Computed values

AlAgGe2O6 (C2/c, no. 15), T/K = 300 / r2SCAN / lattice thermal conductivity κ_L of an individual 100 nm crystallite along the a axis: 1.4 W m-1 K-1 / grain-interior phonon thermal conductivity parallel to b at 100 nm grain size: 1.1 W m-1 K-1 / lattice contribution to the thermal conductivity along c within one grain of size 100 nm: 1.6 W m-1 K-1
BiPbFr (Imm2, no. 44) / r2SCAN+rVV10 / average Bader volume per Fr atom: 44.1 Å³ / average Bader volume per Pb atom: 41.3 Å³ / average Bader volume per Bi atom: 45.1 Å³
Ir2PdS4 (Pnma, no. 62) / r2SCAN / energy above hull (E_hull): 49 meV atom⁻¹ / cohesion energy: 4.75 eV atom⁻¹ / ρ_calc: 8.49 g/cm3 / energy of formation including the spin-orbit interaction: -0.444 eV atom⁻¹
AgYBaS3 (Cmcm, no. 63), T/K = 600 / r2SCAN / size of cubic forces relative to harmonic forces in per cent for classical thermal motion: 29 / 4ph percentage of the scattering rate of heat-carrying modes: 21 / percentage contribution of tunneling to thermal conductivity: 17
Nb5Ta6Ti (Immm, no. 71) / r2SCAN / shear elastic modulus: 50.0 GPa / elastic modulus (E): 137 GPa / lateral contraction ratio ν: 0.37 / ρ_calc: 12.3 g/cm3 / bulk modulus (K): 183 GPa / universal anisotropy: 0.03
Ba2NdCu3O6 (P4/mmm) / r2SCAN+U / average Bader volume per Ba atom: 23.8 Å³ / average Bader volume per Nd atom: 15.3 Å³ / average Bader volume per Cu atom: 13.9 Å³ / average Bader volume per O atom: 12.7 Å³
Mn2C (Pbcn, no. 60) / r2SCAN / average Bader volume per Mn atom: 10.7 Å³ / average Bader volume per C atom: 10.1 Å³
Cu5NaS3 (Cmcm, no. 63) / r2SCANh / ΔE_f: -0.48 eV atom⁻¹
AuScGe (P6_3mc, no. 186) / r2SCAN / pressure coefficient of the highest-frequency mode: 3.7 cm-1/GPa / Grüneisen constant of the highest-frequency vibration: 1.58 / lowest mode Grüneisen constant from 50 cm-1 upwards: 1.51 / modulus of volume elasticity: 109 GPa
amorphous Si69Ta25Mg6 oxide / a learned potential / volumetric mass density: 3.514 g/cm3 / number density: 65.498 atoms/nm³ / average cation coordination number: 4.333
AmCu3S3 (P-31m, no. 162) / r2SCAN / size of the spin moment per americium atom with spin-orbit interaction included: 5.82 μ_B / spin contribution to the total magnetic moment with SOC: 5.85 μB per formula unit
GaNiRh2 (P4/mmm, no. 123) / r2SCAN / average Bader volume per Rh atom: 15.5 Å³ / average Bader volume per Ni atom: 10.4 Å³ / average Bader volume per Ga atom: 10.5 Å³
quartz (SiO2) (P3_221, no. 154), Zr_Si-As_Si / HSE06 (remark: the host may rearrange around As_Si–Zr_Si(-1)) / pairing energy for Fermi energy at the conduction band edge (isolated defects minus complex): 0.71 eV
Ca5Bi3F (I4/mcm), at 600 K / r2SCAN+rVV10 / median mean free path of heat carriers: 8.5 nm / median heat-carrier speed: 1.8 km/s / median lifetime of heat-carrying phonons: 4.1 ps
Ge3Sc2Se3Te3 (R3m, no. 160) / r2SCAN / density of electronic states g(E) within roughly 0.4 eV on either side of the Fermi level: 0.200 states/eV per atom
AgIn2AsS2 (Cc) / r2SCAN / calculated electronic band gap: 0.47 eV
ordered Ba1.5Sr0.5GeO3 (P-3m1, no. 164) / rMS-RPBEl / directional harmonic mean hole mass ⟨1/m_h*⟩⁻¹: 1.047 m0
ordered Cd0.75Zn0.25Se0.75Te0.25 (Pm, no. 6), (010) in-plane biaxial strain of -1.6% / LC-ωPBE / calculated lowest direct band-gap energy E_dir: 6.226 eV
VCa2O3 (P-3m1, no. 164) / r2SCAN+U / average Ca Bader charge: 1.50 e / average V Bader charge: 1.48 e / average O Bader charge: -1.49 e
HP2-SiS2 (P2_1/c, no. 14), V_Si defect, 4e site, x = 0.06, y = 0.14, z = 0.34, in the growth limit that most favours the defect / r2SCAN with HSE06 band edges / defect formation energy at mid-gap: 2.02 eV
IrLaGeO (P4/nmm, no. 129) / r2SCAN / density of states at the Fermi energy including spin-orbit interaction: 0.20 per eV per atom
BaGeS2O8 (R-3m, no. 166) / r2SCAN (remark: has imaginary modes; without LO-TO splitting) / highest phonon wavenumber at q = 0 (without LO–TO splitting): 1180 1/cm
FeCoMg30O32 (P4/mmm, no. 123) / r2SCAN+U / energy above hull (E_hull): 6 meV atom⁻¹ / ρ_calc: 3.77 g/cm3
VCaO2 (R-3m, no. 166), (10-14) face, VCaO2-terminated, with VCaO2 beneath, from the bulk band edges / HSE06 / conduction band minimum below the vacuum level: -1.00 eV
Ba2AuF6 (Cmce) / r2SCAN / Ba 5p electron count per atom (filled states): 5.9 / barycentre of the filled part of the Ba 5p band referenced to the valence band edge E_v: -11.18 eV / Au 5d electron count per atom (filled states): 9.2 / barycentre of the filled part of the Au 5d band referenced to the valence band edge E_v: -3.08 eV / F 2p electron count per atom (filled states): 5.7 / barycentre of the filled part of the F 2p band referenced to the valence band edge E_v: -3.89 eV
Tb2OSeF2 (P63/m), at 600 K / r2SCAN / lattice thermal conductivity κ_L of an individual 100 nm crystallite along the a axis: 1.0 W m-1 K-1 / grain-interior phonon thermal conductivity parallel to b at 100 nm grain size: 1.0 W m-1 K-1 / lattice contribution to the thermal conductivity along c within one grain of size 100 nm: 2.7 W m-1 K-1
Hf5Au3 (P4/mmm) / PBEsol / density of electronic states g(E) within roughly 0.2 eV on either side of the Fermi level: 0.711 states/eV per atom
Ba3ZnAs2O (P4/mmm), at 0.5 GPa / HSE06 / calculated electronic band gap: 1.06 eV
TiF (R-3m) / r2SCAN+rVV10 / volume: 13.0 Å^3/atom
C9H10ClNO (P-1, no. 2) / r2SCAN+rVV10 / average C Bader charge: 0.19 e / average H Bader charge: 0.11 e / average O Bader charge: -1.24 e / average N Bader charge: -1.32 e / average Cl Bader charge: -0.28 e
Pt8Sr3Ge (R3m, no. 160) / r2SCAN / average Bader volume per Sr atom: 16.5 Å³ / average Bader volume per Pt atom: 21.1 Å³ / average Bader volume per Ge atom: 18.7 Å³
HgP2 (C2/m) / r2SCAN+rVV10 / volume: 21.2 Å^3/atom